Calculated properties

- AgCu5O2 (Cm): r2SCAN conventional cell volume (Z = 2) 188.0 Å³, volume per atom 11.75 Å³
- AlNaTe2 (I4/mcm): r2SCAN conventional cell volume (16 atoms) 470.9 Å³
- Hf4Zr3 (P6_3/m): r2SCAN conventional cell volume (Z = 2) 320.0 Å³
- CoFeMnNi (Pmmm): PET-OMat-S (machine-learned potential) conventional cell volume 43.20 Å³, number of formula units Z 1, volume per atom 10.80 Å³
- Li4OS5Sn2 (Cm): SevenNet-0 (machine-learned potential) conventional cell volume (Z = 2) 481.6 Å³
- AgCuSb (F-43m): LDA conventional cell volume 231.3 Å³, number of atoms in the cell 12
- N2ZnZr (I-42d): r2SCAN conventional cell volume 218.7 Å³, number of atoms in the cell 16, volume per atom 13.67 Å³
- Ga2PdRhTi2 (P-6m2): PET-OMAD-S (machine-learned potential) conventional cell volume (Z = 1) 87.14 Å³, volume per atom 14.52 Å³
- AlLa3O (Pm-3m): MS0 conventional cell volume 126.2 Å³, number of formula units Z 1
- Bi5SeS4 (Immm): PET-OMAD-S (machine-learned potential) conventional cell volume (20 atoms) 502.6 Å³
- AlC3GeNSn2 (Pm): LDA conventional cell volume (8 atoms) 106.1 Å³, volume per atom 13.26 Å³
- AuO2 (Cmcm): PBE+D3(BJ) conventional cell volume (12 atoms) 165.7 Å³
- BV2 (Fddd): r2SCAN conventional cell volume 500.2 Å³, number of atoms in the cell 48
- CHfSbTa (P-6m2): r2SCAN+D3(BJ)-ATM+SOC conventional cell volume 130.7 Å³, number of atoms in the cell 8
- MgN2Sn (R-3m): r2SCAN+rVV10 conventional cell volume (hexagonal axes, Z = 3) 133.6 Å³
- Fe2Ir5Nb (I4/mmm): r2SCAN conventional cell volume (16 atoms) 225.1 Å³
- Co3Li7Mn2O12 (C2/m): r2SCAN+U conventional cell volume 387.8 Å³, number of atoms in the cell 48
- La2Ta2C3 (C2/m): PBEsol conventional cell volume (Z = 2) 238.6 Å³
- C3SbY2 (Pc): r2SCAN+rVV10 conventional cell volume 866.4 Å³, number of atoms in the cell 48
- FeNi2Re (C2/m): r2SCAN conventional cell volume (144 atoms) 1747 Å³, volume per atom 12.13 Å³
- Ag2AlMnSe4 (I-4): r2SCAN+rVV10 conventional cell volume (Z = 2) 392.6 Å³
- 1T-Se2Zr: optB86b-vdW conventional cell volume 75.42 Å³, number of formula units Z 1
- Ba2O6RhTe (R-3m): r2SCAN conventional cell volume (hexagonal axes) 889.8 Å³, number of atoms in the cell 60
- Ni3Ti (P6_3/mmc): MACE-MPA-0 (machine-learned potential) conventional cell volume 94.40 Å³, number of formula units Z 2
- AlCa2Ru2 (Immm): r2SCAN conventional cell volume (10 atoms) 208.2 Å³, volume per atom 20.82 Å³
- As6Ga4In3Sb (R3m): PBEsol conventional cell volume (hexagonal axes, Z = 3) 1088 Å³
- CoFeScTa (P4mm): PBE conventional cell volume 59.64 Å³, number of atoms in the cell 4
- Be2Ge2PSb3 (C2): HSE06 conventional cell volume 367.3 Å³, number of atoms in the cell 16
- Rb3NbTe2Se2 (Fmm2): r2SCAN+rVV10 conventional cell volume (Z = 4) 1244 Å³, volume per atom 38.87 Å³
- Ge2PbTe3 (Immm): MACE-MPA-0 (machine-learned potential) conventional cell volume (Z = 2) 360.2 Å³
- CaLa2Ru (C2/m): r2SCAN conventional cell volume 516.4 Å³, number of atoms in the cell 16
- Ge2Ti (P6_222): LDA conventional cell volume 136.1 Å³, number of formula units Z 3, volume per atom 15.13 Å³